Within r2SCAN, tetragonal Zr2WSi2 (P4/mbm) is found to have a Zr 4d electron count per atom (filled states) of 3.2, a centroid of the occupied Zr 4d PDOS (E_F = 0) of -2.62 eV, a W 5d electron count per atom (filled states) of 5.1, a centroid of the occupied W 5d PDOS (E_F = 0) of -2.12 eV, a Si 3p electron count per atom (filled states) of 2.9 and a centroid of the occupied Si 3p PDOS (E_F = 0) of -3.66 eV.